With DFT (PBEsol), we obtain for Hf2TcIr (Fm-3m) a smallest principal value of the phonon-limited resistivity tensor at 300 K with spin-orbit coupling (SOC) of 8.49 μΩ-cm, a maximum-to-minimum directional resistivity ratio including the spin-orbit interaction of 1, a ρph(77 K) from Ziman's formula (SOC included) of 1.18 μΩ-cm, a phonon-limited TCR at 300 K with SOC of 0.368 % per K, a τ_Drude (300 K, SOC) of 54.7 fs and a ħω_p (PBEsol+SOC) of 3.25 eV.

With DFT (PBEsol), we obtain for Ba2Pt (R-3m, No. 166) a smallest principal value of the phonon-limited resistivity tensor at 300 K with spin-orbit coupling (SOC) of 25.04 μΩ-cm, a maximum-to-minimum directional resistivity ratio including the spin-orbit interaction of 1.3, a ρph(77 K) from Ziman's formula (SOC included) of 6.25 μΩ-cm, a phonon-limited TCR at 300 K with SOC of 0.34 % per K, a τ_Drude (300 K, SOC) of 30.5 fs and a ħω_p (PBEsol+SOC) of 2.43 eV.

Calculations on BaPtC3 (P6/mmm, No. 191) with DFT (PBEsol) yield a smallest principal value of the phonon-limited resistivity tensor at 300 K with spin-orbit coupling (SOC) of 6.56 μΩ-cm, a maximum-to-minimum directional resistivity ratio including the spin-orbit interaction of 19.27, a ρph(77 K) from Ziman's formula (SOC included) of 1.70 μΩ-cm, a phonon-limited TCR at 300 K with SOC of 0.443 % per K, a τ_Drude (300 K, SOC) of 31.8 fs and a ħω_p (PBEsol+SOC) of 4.01 eV.